DFT-r2SCAN gives NiTiB3 (Cmcm) an average volume per atom of 8.3 Å³/atom.